First-principles data

At the r²SCAN level, rhombohedral Lu2 Mg17 (R-3m) shows a conventional cell volume (hexagonal axes, Z = 3) of 1345 Å³ and a volume per atom of 23.59 Å³.
According to SevenNet-l3i5 (machine-learned potential), monoclinic C2 Mo1 Re1 Te2 (P2/m) (remark: doubtful: it relaxed to a cell whose proportions differ from the given one's by over 8%) has a conventional cell volume of 110.0 Å³ and a number of atoms in the cell of 6.
According to r²SCAN, cubic Nb1 Ti1 (Pm-3m) has a conventional cell volume of 34.64 Å³, a number of formula units Z of 1 and a volume per atom of 17.32 Å³.
At the rigid-ion Morse (force field) level, orthorhombic ordered Li4Si0.5Ge0.5O4 (Amm2) shows a conventional cell volume of 342.8 Å³, a number of atoms in the cell of 36 and a volume per atom of 9.521 Å³.
At the r²SCAN level, tetragonal As2 O6 Rh1 (P42/mnm) shows a conventional cell volume (18 atoms) of 183.4 Å³.
According to GGA-PBEsol, cubic Li1 Pd2 Ti1 (Fm-3m) has a conventional cell volume (Z = 4) of 225.1 Å³.
According to PBE+U, Rb2Mn2Ge2O7 (P-31m) has a conventional cell volume (13 atoms) of 182.9 Å³ and a volume per atom of 14.07 Å³.
According to r²SCAN, BaMgMoO5 (P63/mmc) has a conventional cell volume (Z = 2) of 253.4 Å³.
According to r²SCAN, tetragonal Mo1 Zr3 (P4/mmm) has a conventional cell volume of 83.76 Å³ and a number of formula units Z of 1.
According to r²SCAN, monoclinic Ge2 Ir1 Pt1 (P21/m) has a conventional cell volume of 127.7 Å³, a number of atoms in the cell of 8 and a volume per atom of 15.96 Å³.
According to r²SCAN, tetragonal Ag1 Co2 Hf2 (P4/mbm) has a conventional cell volume of 158.0 Å³, a number of atoms in the cell of 10 and a volume per atom of 15.80 Å³.
According to r²SCAN, La8P3NS3 (R-3m) has a conventional cell volume (hexagonal axes) of 1233 Å³ and a number of formula units Z of 3.